Calculated properties

NdLiO2 [P-4m2]; DFT-r2SCAN (remark: 4f moments left out); magnetic moment 0.00 μB per formula unit
GaMn3C [Pm-3m]; DFT-r2SCAN; magnetic moment per formula unit 0.00 μB
Nb2TiC3 [C2/m]; DFT-PBEsol; total spin moment 0.00 μB/formula unit
VNbO4 [I-4m2]; DFT-PBE (remark: another spin order may be lower); net moment per formula unit 1.87 μB
molybdenum(IV) oxide [C2/m]; DFT-r2SCAN; total spin moment 2.00 μB/formula unit
Pd12V2TiHf [I4/mmm]; DFT-r2SCAN (remark: another spin order may be lower); magnetic moment 2.98 μB per formula unit
Mn8WZr3 [P1]; DFT-r2SCAN; magnetic moment 4.80 μB/formula unit
TiBiFeRuO6 [R3]; WC (remark: another spin order may be lower); magnetic moment 4.77 μB per formula unit
VHfCu2O4 [P4/mmm]; DFT (LDA) (remark: another spin order may be lower); magnetic moment per formula unit 2.21 μB
V2ZrCaO8 [I-4m2]; DFT-r2SCAN; net magnetic moment 0.00 μB/formula unit
RuLi2Br6 [R-3]; rev-vdW-DF2 (remark: another spin order may be lower); magnetic moment 2.00 μB/formula unit
Sn2BeMgAs4 [I-4]; r2SCAN+rVV10; net magnetic moment 0.00 μB/formula unit
Au4PdCs4 [I4/mmm]; DFT-PBE; magnetic moment 0.00 μB per formula unit
PdFe5Pt2 [I4/mmm]; vdW-DF-cx (remark: another spin order may be lower); magnetic moment per formula unit 15.05 μB
SnIr2O6 [Pnnm]; r2SCAN+rVV10; magnetic moment 0.00 μB/formula unit
PdKCs2F6 [I4/mmm]; DFT-r2SCAN; magnetic moment 0.00 μB/formula unit